Computed values

[r2SCAN+rVV10] Ag2MnAlSe4 (space group I-4): heat capacity at 50 K and constant volume = 80.8 J/(mol K), heat capacity at 100 K and constant volume = 136.0 J/(mol K), heat capacity at 200 K and constant volume = 176.0 J/(mol K), heat capacity at 298 K and constant volume = 188.0 J/(mol K), heat capacity at 600 K and constant volume = 196.8 J/(mol K), heat capacity at 1000 K and constant volume = 198.4 J/(mol K)
[DFT-r2SCAN] Co2MgSc2 (space group P4/m, #83): energy above the hull (EAH) = 125 meV/atom, cohesive energy = 3.96 eV/atom, density of states at the Fermi energy = 0.37 per eV per atom, bare Sommerfeld coefficient = 4.40 mJ/(mol K²), mass per unit volume = 4.44 g/cm^3
[PET-OMAD-S (machine-learned potential)] Hf3TiO8 (space group P-43m): minimum optical phonon frequency ω_min at the Γ point (imaginary modes negative) = 106.2 cm⁻¹, coefficient of linear expansion at 300 K averaged over the three principal axes = 7.638 ×10⁻⁶ K⁻¹, Grüneisen γ(300 K) = 1.782, heat capacity Cp at 300 K = 229.4 J/(mol K), entropy (298.15 K) = 230.2 J/(mol K)
[DFT-r2SCAN] Ga2Pd3Y (space group P6/mmm, #191): energy above the hull (EAH) = 49 meV/atom, cohesive energy = 4.49 eV/atom, density of states at the Fermi energy = 0.53 per eV per atom, bare Sommerfeld coefficient = 7.44 mJ/(mol K²), mass per unit volume = 8.67 g/cm^3
[PBEsol+DMFT] AgNNi3 (space group Pm-3m, #221), -3% biaxial strain in the (001) plane: γ = 25.465 mJ/(mol K²)
[PBEsol+DMFT] NiCoSi (space group P4/nmm), on the lattice of RuCoSi: γ = 12.669 mJ/(mol K²)
[PBEsol+DMFT] FeLaSi2 (11-20) surface (space group R-3m, #166), 7.8 Å film: γ = 23.772 mJ/(mol K²)
[r2SCAN+rVV10] AsLa6S2Se3 (space group C2/m, #12): energy above the hull (EAH) = 6 meV/atom, cohesive energy = 5.84 eV/atom, density of states at the Fermi energy = 0.50 per eV per atom, bare Sommerfeld coefficient = 14.3 mJ/(mol K²), mass per unit volume = 6.11 g/cm^3
[r2SCAN+rVV10] SbY2Zn (space group Amm2, #38): energy above the hull (EAH) = 49 meV/atom, cohesive energy = 4.15 eV/atom, density of states at the Fermi energy = 0.62 per eV per atom, bare Sommerfeld coefficient = 5.88 mJ/(mol K²), mass per unit volume = 6.04 g/cm^3, energy of formation including the spin-orbit interaction = -0.854 eV/atom
[DFT-r2SCAN] BaF8In2 (space group C2/m, #12): vibrational contribution to the entropy at 50 K = 20 J/(mol K), vibrational contribution to the entropy at 100 K = 74 J/(mol K), vibrational contribution to the entropy at 200 K = 187 J/(mol K), vibrational contribution to the entropy at 298 K = 276 J/(mol K), vibrational contribution to the entropy at 600 K = 453 J/(mol K), vibrational contribution to the entropy at 1000 K = 590 J/(mol K)
[PET-OMAD-S (machine-learned potential)] ordered Ga0.25Al0.75P0.75As0.25 (space group Pmm2, #25): minimum optical phonon frequency ω_min at the Γ point (imaginary modes negative) = 79.72 cm⁻¹, coefficient of linear expansion at 300 K averaged over the three principal axes = 3.361 ×10⁻⁶ K⁻¹, Grüneisen γ(300 K) = 0.463, heat capacity Cp at 300 K = 42.86 J/(mol K), entropy (298.15 K) = 49.42 J/(mol K)
[r2SCAN+U] CoIn2O4 (space group Fd-3m): vibrational contribution to the entropy at 50 K = 9.1 J/(mol K), vibrational contribution to the entropy at 100 K = 35.0 J/(mol K), vibrational contribution to the entropy at 200 K = 93.1 J/(mol K), vibrational contribution to the entropy at 298 K = 144.2 J/(mol K), vibrational contribution to the entropy at 600 K = 252.0 J/(mol K), vibrational contribution to the entropy at 1000 K = 338.1 J/(mol K)
[DFT-r2SCAN] BaCF (space group C2/m, #12): vibrational contribution to the entropy at 50 K = 10.8 J/(mol K), vibrational contribution to the entropy at 100 K = 32.4 J/(mol K), vibrational contribution to the entropy at 200 K = 69.6 J/(mol K), vibrational contribution to the entropy at 298 K = 95.1 J/(mol K), vibrational contribution to the entropy at 600 K = 143.1 J/(mol K), vibrational contribution to the entropy at 1000 K = 179.7 J/(mol K)
[DFT-r2SCAN] Mn2RuN (space group R3m): energy above the hull (EAH) = 101 meV/atom, cohesive energy = 4.68 eV/atom, density of states at the Fermi energy = 0.57 per eV per atom, bare Sommerfeld coefficient = 5.32 mJ/(mol K²), mass per unit volume = 8.34 g/cm^3
[DFT-r2SCAN] Cd2NaPt (space group Fm-3m, #225): energy above the hull (EAH) = 37 meV/atom, cohesive energy = 2.53 eV/atom, density of states at the Fermi energy = 0.33 per eV per atom, bare Sommerfeld coefficient = 3.12 mJ/(mol K²), mass per unit volume = 9.87 g/cm^3, energy of formation including the spin-orbit interaction = -0.287 eV/atom
[DFT-r2SCAN] BiTi3 (space group Cmcm, #63): energy above the hull (EAH) = 26 meV/atom, cohesive energy = 4.25 eV/atom, density of states at the Fermi energy = 0.68 per eV per atom, bare Sommerfeld coefficient = 6.44 mJ/(mol K²), mass per unit volume = 7.80 g/cm^3, energy of formation including the spin-orbit interaction = -0.131 eV/atom
[PBEsol+DMFT] ZrTiVN3 (space group P3m1), -1.5% biaxial strain in the (11-20) plane: γ = 19.908 mJ/(mol K²)
[DFT-r2SCAN] Hf3Ru2Zn (space group P4/mmm, #123): energy above the hull (EAH) = 13 meV/atom, cohesive energy = 6.17 eV/atom, density of states at the Fermi energy = 0.14 per eV per atom, bare Sommerfeld coefficient = 1.98 mJ/(mol K²), mass per unit volume = 12.97 g/cm^3, energy of formation including the spin-orbit interaction = -0.653 eV/atom
[DFT-r2SCAN] HfInPd2 (space group P4/mmm, #123): energy above the hull (EAH) = 60 meV/atom, cohesive energy = 4.91 eV/atom, density of states at the Fermi energy = 0.48 per eV per atom, bare Sommerfeld coefficient = 4.56 mJ/(mol K²), mass per unit volume = 11.61 g/cm^3, energy of formation including the spin-orbit interaction = -0.673 eV/atom
[DFT-r2SCAN] BiPSc2 (space group P63/mmc, #194): energy above the hull (EAH) = 31 meV/atom, cohesive energy = 4.67 eV/atom, density of states at the Fermi energy = 0.44 per eV per atom, bare Sommerfeld coefficient = 4.16 mJ/(mol K²), mass per unit volume = 6.05 g/cm^3, energy of formation including the spin-orbit interaction = -1.235 eV/atom
[DFT-r2SCAN] Ta4AlB10 (space group P6/mmm): energy above the hull (EAH) = 93 meV/atom, cohesive energy = 7.04 eV/atom, density of states at the Fermi energy = 0.22 per eV per atom, bare Sommerfeld coefficient = 8.0 mJ/(mol K²), mass per unit volume = 10.53 g/cm^3, energy of formation including the spin-orbit interaction = -0.549 eV/atom
[DFT-r2SCAN] Sr4GeSb (space group C2/c): energy above the hull (EAH) = 88 meV/atom, cohesive energy = 3.05 eV/atom, density of states at the Fermi energy = 0.24 per eV per atom, bare Sommerfeld coefficient = 3.42 mJ/(mol K²), mass per unit volume = 3.95 g/cm^3, energy of formation including the spin-orbit interaction = -0.780 eV/atom
[PBEsol+DMFT] Co3Fe3Hf4Mn2 (space group P-1, #2): γ = 76.02 mJ/(mol K²)
[PBEsol+DMFT] PdSe (space group R-3m): γ = 2.568 mJ/(mol K²)